DFT results

[DFT-HSE06] 2H-MoS2 (P63/mmc), P on S's site next to W on Mo's site: pair binding energy ((P_S-W_Mo)′ from P_S′ + W_Mo^{×}, isolated defects minus complex) = -0.04 eV
[DFT-r2SCAN] BiPd6Ba12 (Im-3): d ln μ/d ln V of the magnetic moment μ = 0.26, bulk modulus (K) = 18.3 GPa
[r²SCAN with HSE06 band edges] Li2GeO3 (Cmc2_1), interstitial Li, at the chemical potential limit most favorable to the defect (remark: further charges may be stable): defect formation enthalpy with the Fermi energy at midgap = 0.10 eV
[DFT-r2SCAN] RuScSi2 (Pnma): reflectance at 450 nm = 46 %, reflectance at 550 nm = 49 %, reflectance at 633 nm = 49 %, reflectance at 650 nm = 48 %